Simulation summary

| Formula | Space group | Theory | Remark | Upper edge divided by lower edge of the lowest-frequency gap in the r2SCAN phonon spectrum (set to 1 without a gap) | ZPVE (r²SCAN) [meV per atom] | DFT (r2SCAN) vibrational entropy at T = 298 K [J/(mol K)] | observed |
|---|---|---|---|---|---|---|---|
| nickel beryllium silicide Ni₂BeSi | P2₁, No. 4 | r2SCAN, harmonic | - | 1.03 | 56.3 | 80.4 | - |
| hafnium oxide (HfO₂) | R-3, No. 148 | r2SCAN, harmonic | - | 1 | 67.1 | 60.9 | HfO2 (phase not stated): standard entropy = 59.37 J/(mol K) (298 K) |
| silver sulfide (Ag₂S) | Cmcm, No. 63 | r2SCAN, harmonic | relaxed again to a c axis 8% shorter than its try's | 1.67 | 23.1 | 144.3 | Ag2S (P21/c): standard entropy = 144 J/(mol K) (low-temperature form, transition at 448 K) |
| zircon-type ZrSiO₄ | - | r2SCAN, harmonic | - | 1.07 | 88.7 | 85.2 | standard entropy = 84 J/(mol K) (zircon, 298 K) |